Calculated properties

Rb2AlBiH2 (Imm2), gap: own, wavelength: 589, thickness: 500 by r²SCAN with independent particles and r²SCAN's gap, where absorption reaches 1 per μm (remark: by direct transitions alone, 0.15 eV above the indirect gap) -> photon energy at which absorption reaches 1 per μm 1.76 eV
ZnAu2Ag (Pmmn) by DFT (r2SCAN) -> bulk modulus 131 GPa
BiLi3O4 (P2/c) by DFT-PBE -> formation energy -1.53 eV/atom
CoZrP (Pnma) by DFT-PBE -> density 7.18 g/cm³, cohesive energy 6.08 eV/atom, states at Fermi level 0.16 per eV per atom
GaInN2 (P-4m2) by SevenNet-0 (machine-learned potential) -> volume 13.8 Å³/atom
ThP2 (Pnma) by r²SCAN+rVV10 -> density 7.46 g/cm³, energy above competing phases 24 meV/atom, cohesive energy 5.73 eV/atom, states at Fermi level 0.12 per eV per atom
Al3PAs2 (I-4m2) by DFT (LDA) -> lowest optical phonon at the zone centre (negative if imaginary) 89.73 cm⁻¹
W3Nb (P4/mmm) by DFT-PBEsol -> volume 16.1 Å³/atom
WTa (Pm-3m), 1 + 1 superlattice by DFT (r2SCAN) -> calculated band gap 0.00 eV
Cr2PuO7 (Cmc21) by DFT (r2SCAN) -> magnetic moment 0.00 μB/atom
NbYO4 (P2/c), +1% biaxial strain in the (010) plane by DFT-PBEsol -> static dielectric constant 17.6
AlLiSe2 (Pna21) by DFT-PBE -> density 3.35 g/cm³, energy above competing phases -81 meV/atom, cohesive energy 3.67 eV/atom
Zn2PbAs2 (P-3m1) by DFT (r2SCAN) -> formation energy -0.20 eV/atom
AlNb (I41/amd) by PET-OMAD-S (machine-learned potential) -> elastic constant C44 47.51 GPa, Poisson's ratio (Hill average) 0.316
PdSrN (P4/mmm) by r²SCAN+rVV10 -> volume 18.6 Å³/atom
MnRbCs2Cl6 (P-1) by r²SCAN+rVV10 -> calculated band gap 0.70 eV
AuSrP (P63/mmc) by DFT (r2SCAN) -> density 7.52 g/cm³, states at Fermi level 0.02 per eV per atom
defect chalcopyrite In2HgTe4 (I-4) by DFT (r2SCAN) -> electronic permittivity 9.71 [expt.: In2HgTe4 (defect stannite, I-42m): electronic permittivity 8.57 (single crystal, in the basal plane, 300 K, infrared reflectivity)]
HfGeO4(100) (Cmmm), 9.8 Å film by DFT-PBEsol -> calculated smallest direct gap 0.735 eV
Cu4OS(110) (P-43m), 9.6 Å film by hybrid DFT (HSE06) (remark: doubtful: the step to a band edge, which was taken from another method's bands, may not hold here) -> surface electron affinity 5.20 eV
Pt3Li2 (R-3m) by DFT (r2SCAN) -> density 14.19 g/cm³, cohesive energy 4.55 eV/atom, states at Fermi level 0.328 per eV per atom
AuPSe4 (P42/mcm) by r²SCAN+rVV10 -> formation energy -0.02 eV/atom
CePoO4 (P4/mmm) by DFT (r2SCAN) -> density 8.52 g/cm³, energy above competing phases 44 meV/atom, cohesive energy 5.28 eV/atom
epsilon-NbN by DFT (r2SCAN) -> magnetic moment 0.00 μB/atom
Pb2NaO4 (Fd-3m) by DFT (r2SCAN) -> density 7.31 g/cm³, energy above competing phases 76 meV/atom, cohesive energy 3.75 eV/atom, states at Fermi level 0.05 per eV per atom
KHoS2 (R-3m) by r²SCAN+rVV10 -> density 4.43 g/cm³, energy above competing phases -215 meV/atom
FeSbSe (P21/c) by DFT (r2SCAN) -> density 7.90 g/cm³, energy above competing phases 137 meV/atom, cohesive energy 3.38 eV/atom [expt.: density 7.65 g/cm³ (arsenopyrite type, 298 K, X-ray density)]
C2NS2Br3 (P-1) by r²SCAN+D4 -> density 3.01 g/cm³, energy above competing phases 246 meV/atom
Ni4MgP2 (P42/mnm) by DFT (r2SCAN) -> magnetic moment 0.00 μB/atom
ZrPtSi (Pnma) by r²SCAN+D4 -> magnetic moment 0.00 μB/atom
MnRbF4 (P4/mmm) by r²SCAN+U -> calculated least direct gap 2.04 eV
Zr4Cs3Se8 (R-3m) by r²SCAN+rVV10 -> volume 29.2 Å³/atom